r²SCAN predicts that potassium ruthenium indium hydride (K2RuInH6) (space group Fm-3m, cubic) has a net magnetic moment μ of 0.00 μB/atom.